formula & space group & functional & result \\
\hline
Au3Pd6Pt2 & P-1 & r²SCAN & platinum site moment 0.36 μ_B \\
CoHf5Zn4 & P4/mmm & r²SCAN & cobalt site moment 1.59 μ_B \\
Au4CuNi & C2/m & r²SCAN & nickel site moment 0.66 μ_B \\
Cu6EuP2 & P4/mmm & r²SCAN & europium site moment 6.74 μ_B; phosphorus site moment -0.04 μ_B \\
Cr2FeC & Pnma & r²SCAN & iron site moment 1.64 μ_B \\
Bi2K3MnSe6 & C2/m & r2SCAN+rVV10 & manganese site moment 3.96 μ_B \\
F6NiSrZn & P-31c & r2SCAN+U & nickel site moment 1.75 μ_B; fluorine site moment 0.03 μ_B \\
Fr2CuCr4O14·2H2O & P-1 & r2SCAN+U & copper site moment 0.75 μ_B \\
Cr2GdK2O8Rb & C2 & r2SCAN+U & gadolinium site moment 6.84 μ_B; chromium site moment 0.76 μ_B \\